{"compound": "S occupying the Si site at the SiO2/Si(110) boundary, graded model", "system": "1.59 × 10¹⁴ atoms per square centimeter", "method": "r²SCAN", "remark": "another sort of site lies lower; energies inside the oxide are probably several eV too high; a lone dopant may differ; an idealized interface; this method failed its lab check", "relative total energy with the impurity replacing an interfacial O atom, main interface site as zero [eV]": -2.01, "E_rel (Si site, SiO2 interior, main interface site = 0) [eV]": 8.05, "E_rel (O site, SiO2 interior, main interface site = 0) [eV]": -1.34}
{"compound": "interstitial fluorine segregated at the TiGe2(010)/Ge(001) interface", "system": "1.24 × 10¹⁴ atoms per square centimeter", "method": "HSE", "remark": "another sort of site lies lower; the contact is strongly strained; an idealized interface; the same calculation in r2SCAN failed its lab check", "energy difference, interstitial in the Ge interior minus principal interface site [eV]": 1.61, "interfacial interstitial energy relative to the main interface site [eV]": -0.01, "impurity energy on the Ge sublattice in the first atomic plane of TiGe2, referenced to the principal interfacial site [eV]": -0.56, "energy of an interstitial in TiGe2 away from the interface, relative to the main interface site [eV]": 1.59}
{"compound": "N-doped TiC(111)/4H-SiC(0001) interface (N on C site)", "system": "3.05 × 10¹⁴ atoms per square centimeter", "method": "r²SCAN", "remark": "a lone dopant may differ; an idealized interface; this method failed its lab check on Si and Ge", "E(X_C, interior of 4H-SiC) − E(X, main interface site) [eV]": 2.26, "ΔE(X_C, layer 6 of 4H-SiC), referenced to the main interface site [eV]": 2.01, "substitutional site energy on the C site in the fourth atomic layer of 4H-SiC, relative to the main interface site [eV]": 1.67, "energy change on moving the impurity from the main interface site to a substitutional C site in the second atomic plane of 4H-SiC [eV]": 1.16, "energy at the C site in the second atomic layer of TiC relative to the main interface site [eV]": 0.00, "E_rel (C site, TiC interior, main interface site = 0) [eV]": -0.20}
{"compound": "interstitial H at the Si/Si0.75Ge0.25(001) interface", "system": "1.66 × 10¹⁴ atoms per square centimeter", "method": "r²SCAN", "remark": "the alloy is an ordered stand-in", "energy of an interstitial in Si0.75Ge0.25 away from the interface, relative to the main interface site [eV]": 0.05, "interfacial interstitial energy relative to the main interface site [eV]": 0.00, "energy difference, interstitial in the Si interior minus principal interface site [eV]": 0.00}